DFT results

Q: What does r2SCAN+rVV10 shifted to the HSE06 gap give for monoclinic AgSbH2Cl8 [C2/m]?
A: The refractive index at long wavelengths is 1.82, the electronic permittivity is 3.32, the refractive index at 589 nm is 1.88, the birefringence at long wavelengths is 0.091, the birefringence at 589 nm is 0.102 and the onset of direct absorption at 1 per μm is 2.56 eV.

Task: estimate the r2SCAN+rVV10 shifted to the HSE06 gap result for TeSe [P212121].
Answer: refractive index at long wavelengths 3.21, electronic permittivity 10.3, refractive index at 589 nm 4.05, birefringence at long wavelengths 0.421, birefringence at 589 nm 1.895 and onset of direct absorption at 1 per μm 1.56 eV
Experiment gives TeSe (phase not stated) a refractive index of 2.8 (film, at 550 nm).